Calculated properties

| Compound | Space group | Functional | Result | experiment |
|---|---|---|---|---|
| Ca2Mg2WSb2O12 | C2/m | HSE | theoretical band gap 4.40 eV | - |
| MnSO4 | P-1 | r2SCAN+U | density 3.51 g/cm³; energy above competing phases 20 meV/atom | MnSO4 (α, Cmcm): density 3.47 g/cm³ (X-ray density, from lattice constants) |